First-principles data

Pb2BiNbO6 (C2/m) was studied in PBEsol, where its transverse wave speed cT in a polycrystalline solid equals 1.911 km s⁻¹ and its θD from the mean sound velocity equals 261.3 K. Within MACE-MPA-0 (machine-learned potential), orthorhombic CdCu2GeTe4 (Ama2) is found to have a transverse wave speed cT in a polycrystalline solid of 1.408 km s⁻¹ and a θD from the mean sound velocity of 151.8 K. tetragonal Al4NPAs2 (P-4m2) was studied in PBEsol, where its transverse wave speed cT in a polycrystalline solid equals 3.711 km s⁻¹ and its θD from the mean sound velocity equals 467.2 K. Within PET-OMAD-S (machine-learned potential), monoclinic Al2W3Nb2Ta (C2) is found to have a transverse wave speed cT in a polycrystalline solid of 2.652 km s⁻¹ and a θD from the mean sound velocity of 349.8 K. Within PBEsol, monoclinic Pb2Na2S3 (C2/m) is found to have a transverse wave speed cT in a polycrystalline solid of 1.724 km s⁻¹ and a θD from the mean sound velocity of 187.4 K. V2MoZn (P4/nmm) was studied in PBEsol, where its transverse wave speed cT in a polycrystalline solid equals 2.646 km s⁻¹ and its θD from the mean sound velocity equals 368.9 K. monoclinic HfLi2Sr2Se5 (C2/m) was studied in PBEsol, where its transverse wave speed cT in a polycrystalline solid equals 2.105 km s⁻¹ and its θD from the mean sound velocity equals 243.0 K. Within r2SCAN, tetragonal BiGd4SbO4 (P4/mmm) is found to have a transverse wave speed cT in a polycrystalline solid of 2.049 km s⁻¹ and a θD from the mean sound velocity of 248.6 K. rhombohedral IrFe3Sc2 (R-3m) was studied in PBEsol, where its transverse wave speed cT in a polycrystalline solid equals 2.823 km s⁻¹ and its θD from the mean sound velocity equals 387.9 K. Within PBEsol, tetragonal Fe5Ta4Sc (P4/mmm) is found to have a transverse wave speed cT in a polycrystalline solid of 2.525 km s⁻¹ and a θD from the mean sound velocity of 349.9 K. Within HSE06, tetragonal Al2InMn (I4/mmm) is found to have a transverse wave speed cT in a polycrystalline solid of 2.413 km s⁻¹ and a θD from the mean sound velocity of 304.4 K.